First-principles data

formula  symmetry  theory  remark  result
low quartz (silicon dioxide)  -  Tersoff (force field)  -  unit-cell volume (Z = 3) 123.6 Å³
cubic YMnS3  Pm-3m, cubic  DFT (PBEsol)  -  unit-cell volume (5 atoms) 92.36 Å³; volume per atom 18.47 Å³
rhombohedral MnPdS2  R-3m, rhombohedral  DFT (PBEsol)  doubtful: it relaxed to a cell whose proportions differ from the given one's by over 8%  unit-cell volume (hexagonal axes, Z = 3) 182.4 Å³
hexagonal perovskite barium nickelate  -  DFT (PBEsol)  -  unit-cell volume 129.1 Å³; number of atoms in the cell 10
skutterudite cobalt triarsenide  -  HSE06 hybrid DFT  -  unit-cell volume (Z = 8) 545.0 Å³
CrNi5  P-62m  r2SCAN meta-GGA  doubtful  unit-cell volume 65.37 Å³; number of formula units Z 1; volume per atom 10.89 Å³
rhombohedral AlGeS  R-3m, rhombohedral  r2SCAN meta-GGA  -  unit-cell volume (hexagonal axes, Z = 6) 409.7 Å³
orthorhombic Cs2ZnSn3Se8  P212121, orthorhombic  SCAN  -  unit-cell volume 1914 Å³; number of formula units Z 4; volume per atom 34.18 Å³
Na2Zn2SiSe  P4mm  MACE-MPA-0 (machine-learned potential)  -  unit-cell volume 126.1 Å³; number of formula units Z 1
cubic SnHfO3  -  MACE-MPA-0 (machine-learned potential)  -  unit-cell volume (Z = 1) 71.07 Å³
cubic TaMo  Fd-3m, cubic  EAM (force field)  -  unit-cell volume (16 atoms) 265.9 Å³
cubic ScNiPdIn  F-43m, cubic  r2SCAN meta-GGA  -  unit-cell volume 261.2 Å³; number of atoms in the cell 16
tetragonal PtIn4Ga  P4/mmm, tetragonal  HISS  -  unit-cell volume (6 atoms) 136.4 Å³
MgCr(CO3)2  P2/c  r²SCAN+U+rVV10  -  unit-cell volume 191.6 Å³; number of atoms in the cell 20
BaAuZn2Pb  I4mm  r2SCAN meta-GGA  -  unit-cell volume (10 atoms) 250.1 Å³
orthorhombic NbWCN  Pmn21, orthorhombic  PET-MAD-S 1.6 (machine-learned potential)  -  unit-cell volume 86.03 Å³; number of formula units Z 2; volume per atom 10.75 Å³
rhombohedral Zr5W2  R-3m, rhombohedral  PET-MAD-S 1.6 (machine-learned potential)  -  unit-cell volume (hexagonal axes) 436.0 Å³; number of atoms in the cell 21
CdZnTeSe  P3m1  r²SCAN+rVV10  -  unit-cell volume 112.9 Å³; number of formula units Z 1
rhombohedral PbZnSeTe  R3m, rhombohedral  B3LYP+SOC  -  unit-cell volume (hexagonal axes) 857.6 Å³; number of formula units Z 6
orthorhombic TiPt3Au2  Cmmm, orthorhombic  HISS  -  unit-cell volume (12 atoms) 188.1 Å³; volume per atom 15.68 Å³
pyrite iron disulphide  -  DFT (PBE)  -  unit-cell volume 159.0 Å³; number of formula units Z 4
rhombohedral Na2Ca2I3Br3  R3, rhombohedral  r2SCAN meta-GGA  -  unit-cell volume (hexagonal axes) 1056 Å³; number of formula units Z 3; volume per atom 35.21 Å³
tetragonal Ru2CuAl  P4/mmm, tetragonal  AM05  -  unit-cell volume (Z = 1) 50.86 Å³
hexagonal Y2Al2I  P63/mmc, hexagonal  r²SCAN+rVV10  -  unit-cell volume (10 atoms) 257.3 Å³
BaIn2O4  Fd-3m  DFT (PBEsol)  -  unit-cell volume (Z = 8) 893.2 Å³
cubic Li2IrZn  F-43m, cubic  r2SCAN meta-GGA  -  unit-cell volume (Z = 4) 209.3 Å³; volume per atom 13.08 Å³
hexagonal Pd2HfSb  P63/mmc, hexagonal  r2SCAN meta-GGA  -  unit-cell volume (Z = 2) 147.8 Å³
C14 HfOs2  -  r2SCAN meta-GGA  -  unit-cell volume 198.1 Å³; number of atoms in the cell 12; volume per atom 16.51 Å³
Zn4SeSTe2  Aem2  r2SCAN meta-GGA  -  unit-cell volume 786.8 Å³; number of formula units Z 4
orthorhombic Cd3ZnTe4  Amm2, orthorhombic  PBE0-1/3  -  unit-cell volume 533.8 Å³; number of formula units Z 2
orthorhombic KFe2S3  Cmcm, orthorhombic  r2SCAN meta-GGA  -  unit-cell volume 551.8 Å³; number of formula units Z 4
orthorhombic MnCoTiO4  Cmcm, orthorhombic  PBE+U  -  unit-cell volume (28 atoms) 347.2 Å³